DFT results

We ran HSE06 on AuRh3La2Ge4 (P-4m2, No. 115) and found that its computed energy gap is 0.00 eV.
When Cs2SeF4Cl2 (I4/m) is calculated with PBEsol, the Debye temperature from elastic constants is 116.7 K.
We ran r2SCAN+U+rVV10 on FeAlBr6 (Cm) and found that its energy offset ΔE to the next same-spin valence band is 0.00 eV.
We ran r2SCAN+rVV10 on AuSbS2 (P-1) and found that its formation energy relative to the convex hull is 86 meV atom⁻¹, its cohesive energy E_c is 3.33 eV per atom, its ρ is 6.23 g/cm3 and its DFT+SOC formation energy is -0.121 eV per atom.
We ran r2SCAN on Zr2Ni2Ga (Immm) and found that its volume is 15.9 Å³/atom.
When Co3YB2 (P6/mmm, No. 191) is calculated with r2SCAN, the unscreened plasma frequency is 3.01 eV, the square root of the mean-square Fermi velocity is 3.30 ×10⁵ m/s, the electrical resistivity times electron MFP is 19.8 ×10⁻¹⁶ Ω m², the smallest intraband plasma frequency is 1.99 eV, the largest principal plasma frequency is 4.39 eV and the electrical resistivity times electron mean free path (ρ·λ) for transport along the best axis is 9.63 ×10⁻¹⁶ Ω m².
When Li on Mg's site in CaMg3(CO3)4 (R32) is calculated with HSE06 (remark: further charges may be stable), the transition level ε(0/-1) measured from the VBM is 0.88 eV and the transition level ε(0/-1) measured down from the CBM is 6.16 eV.
We ran r2SCAN on Ba3Zn4Al2 (C2/m) and found that its CIE L* is 76, its colour parameter a* is 6, its CIELAB b* is 3 and its chroma in the CIE L*a*b* colour space is 7.
We ran r2SCAN on MgV2O4 (Pbcm) and found that its molecular-field ordering temperature is 564 K and its Weiss constant θ is -301 K. In experiments on MgV2O4 (spinel, Fd-3m), the Curie-Weiss temperature is -750 K.
When RuBaK2O4 (I-4m2, No. 119) is calculated with r2SCAN, the m_h* (ab plane) is 10 m_e and the hole effective mass along c is 4.4 m_e.
When Tc2MnKO8 (P-3m1, No. 164) is calculated with r2SCAN, the NN Tc–O separation is 1.72 angstrom, the NN Mn–O separation is 2.07 angstrom and the NN K–O separation is 2.83 angstrom.
We ran r2SCAN+rVV10 on C16H7CuN9 (P-1, No. 2) and found that its Cu 3d orbital occupancy per atom is 9.2, its occupied Cu 3d band center relative to the valence band maximum is -2.91 eV, its C 2p orbital occupancy per atom is 2.6, its occupied C 2p band center relative to the valence band maximum is -5.65 eV, its N 2p orbital occupancy per atom is 3.6 and its occupied N 2p band center relative to the valence band maximum is -4.47 eV.